Compound	Space group	Case	Theory	Remark	Surface electron affinity (EA) [eV]	measured
Er2Mn2O7	Fd-3m	(211) surface, ending in half a plane of ErMn over 2 O, from the bulk band edges	hybrid DFT (HSE06)	4f levels left out	4.09	-
TiBr$_2$(10$\bar{1}$3) slab	P$\bar{3}$m1	Br-terminated, with Br, Ti and Br beneath, from the bulk band edges	hybrid DFT (HSE06)	-	3.24	-
ordered In$_{0.5}$Al$_{0.5}$P(001) slab	I$\bar{4}$2d	terminated by a half layer of InAl, with 2 P beneath, from the bulk band edges	DFT (r2SCAN)	-	3.20	-
K$_2$Fe(SO$_4$)F$_3$(010) slab	Pbcn	terminated by 2 O, with S, 2 O, 2 K, F and 2 F beneath, from the bulk band edges	r2SCAN+U	-	5.02	-
IrSbP(010) slab	P2$_1$/c	12.3 Å film	DFT (LDA)	-	4.93	-
Ge$_2$Bi$_2$Se$_5$(010) slab	Cm	5.7 Å film	r2SCAN+rVV10	-	3.47	-
BaIn$_2$Te$_2$S$_2$(001) slab	Cccm	terminated by a half layer of Ba, with Te beneath, from the bulk band edges	hybrid DFT (HSE06)	-	2.30	-
SbO(SO4)	P-1	(010) surface, ending in O over S and O, from the bulk band edges	DFT (r2SCAN)	-	5.70	-
Mo2Se3S	P-6m2	(0001) surface, ending in S over Mo, from the bulk band edges	r2SCAN+rVV10	-	4.91	-
MgPbSnSe$_3$(11$\bar{2}$0) slab	P3m1	8.3 Å film	HSEsol	-	3.35	-
C$_8$H$_{10}$K$_4$O$_{13}$(20$\bar{1}$) slab	C2	K-terminated, with KO beneath, from the bulk band edges	hybrid DFT (HSE06)	-	0.05	-
BaCaGa4O8	Imm2	(110) surface, ending in O over GaO, from the bulk band edges	DFT (r2SCAN)	-	3.45	-
ordered MoS$_{1.5}$Se$_{0.5}$	Pmc2$_1$	2D slab, 3 layers	r2SCAN+D3(BJ)	doubtful	5.22	-
FeAl$_3$(101) slab	P4$_2$/mnm	Fe-terminated, with Al beneath, from the bulk band edges	DFT (r2SCAN)	-	4.66	-
ordered Ba$_{0.25}$Sr$_{0.75}$TiO$_3$(101) slab	P4/mmm	terminated by O (out of TiO$_2$), with Sr (out of SrO), O (out of TiO$_2$), Sr (out of SrO), TiO$_2$ and SrO beneath, from the bulk band edges	DFT (r2SCAN)	-	2.19	-
triclinic Ag$_2$Mo$_2$O$_7$(1$\bar{1}$1) slab	-	O-terminated, with Ag beneath, from the bulk band edges	hybrid DFT (HSE06)	-	3.86	-
SnHfSe$_3$	P2$_1$/m	2D slab, 1 layer	N12-SX	-	4.45	-
BaPdF$_5$(10$\bar{2}$) slab	C2/c	terminated by 2 F, with BaPdF beneath, from the bulk band edges	hybrid DFT (HSE06)	-	4.44	-
GaAl$_3$BAs$_5$(11$\bar{2}$0) slab	R3m	7.8 Å film	MS-PBEl	-	4.09	-
GdZnPO	R-3m	(11-20) surface, 5.8 Å film	DFT-PBEsol	-	3.22	-
FrNa2SbS4	I-42m	(100) surface, 11.0 Å film	HISS	-	3.01	-
keutschite (AgCu$_2$AsS$_4$)	-	(110)-oriented surface, AgAsS$_2$-terminated, with S beneath, from the bulk band edges	hybrid DFT (HSE06)	-	5.05	-
K2H7P3O9	P-1	(101) surface, ending in HO (out of HO3) over half a plane of H, PO, H, 2 O, half a plane of H, 2 O (out of HO3) and K, from the bulk band edges	DFT (r2SCAN)	-	0.39	-
Ba$_2$SrIrO$_6$(11$\bar{1}$) slab	C2/m	O-terminated, with 2 Ba beneath, from the bulk band edges	DFT (r2SCAN)	-	2.99	-
LiTl$_2$TiCl$_6$(10$\bar{1}$0) slab	P$\bar{3}$m1	17.8 Å film	MS-PBEl	-	3.66	-
ordered InAs$_{0.25}$P$_{0.75}$(110) slab	P$\bar{4}$3m	In$_2$P$_2$-terminated, with In$_2$AsP beneath, from the bulk band edges	hybrid DFT (HSE06)	-	4.34	-
Ba$_2$Bi$_2$O$_5$(011) slab	P2$_1$/c	Bi-terminated, with O beneath, from the bulk band edges	DFT (r2SCAN)	-	1.74	-
Cs2PdTe2	Immm	(010) surface, 16.4 Å film	mTASK	-	2.51	-
LiCaMgSiN$_3$(11$\bar{2}$) slab	C2/m	Li-terminated, with MgSiN beneath, from the bulk band edges	DFT (r2SCAN)	-	-0.10	-
Sr$_3$B$_2$S$_6$(110) slab	C2/c	Sr-terminated, with S beneath, from the bulk band edges	hybrid DFT (HSE06)	-	1.67	-
baddeleyite-type TiO$_2$(001) slab	P2$_1$/c	O-terminated, with O and Ti beneath, from the bulk band edges	DFT (r2SCAN)	-	5.16	TiO2 (rutile, P42/mnm): surface electron affinity = 4 eV
K$_2$S$_2$O$_8$(010) slab	P$\bar{1}$	O-terminated, with K beneath, from the bulk band edges	hybrid DFT (HSE06)	-	2.00	-